| compound | symmetry | theory | result |
|---|---|---|---|
| sodium zirconium chloride (Na2ZrCl6) | No. 87 | PET-MAD-S 1.6 (machine-learned potential) | unit cell volume 489.5 Å³; number of atoms in the cell 18 |
| vanadium palladium nitride (V3PdN) | No. 221 | r²SCAN | conventional cell volume 59.93 Å³; number of formula units Z 1; volume per atom 11.99 Å³ |
| lead telluride (PbTe) | No. 194 | HSE06 | unit cell volume (Z = 2) 140.7 Å³ |
| Cd4S3Se | No. 160 | Stillinger-Weber (force field) | unit cell volume (hexagonal axes) 612.6 Å³; number of formula units Z 3 |
| Mn6Si2B | No. 189 | r²SCAN | unit cell volume 107.5 Å³; number of atoms in the cell 9; volume per atom 11.95 Å³ |
| gold indium germanide (Au3InGe4) | No. 164 | PBEsol | unit cell volume 329.5 Å³; number of formula units Z 2 |
| gadolinium manganese copper phosphide (Gd2Mn3Cu9P7) | No. 174 | r²SCAN | cell volume (21 atoms) 298.8 Å³ |
| YbIn2S4 | Cccm | r²SCAN | volume of the conventional unit cell (Z = 4) 668.6 Å³ |